We ran DFT-PBEsol on tungsten molybdenum silicide (W$_{3}$Mo$_{2}$Si$_{10}$) in Fmmm and found that its cell volume V is 800.7 Å³, its number of atoms in the cell is 60 and its volume per atom is 13.34 Å³.